With r²SCAN, we obtain for ZrTi5N6 (C2/m) an elastic constant (C44) of 204 GPa, an elastic constant (C55) of 201 GPa, an elastic constant (C66) of 172 GPa, an elastic constant (C15) of -33.3 GPa, an elastic constant (C25) of 22.5 GPa and an elastic constant (C35) of -0.2 GPa.
With r2SCAN+rVV10, we obtain for Mn(SeO$_{4}$)$_{2}$ (C2/m, #12) an elastic constant (C11) of 23.7 GPa, an elastic constant (C12) of 14.0 GPa, an elastic constant (C13) of 7.1 GPa, an elastic constant (C22) of 18.0 GPa, an elastic constant (C23) of 13.9 GPa and an elastic constant (C33) of 148 GPa.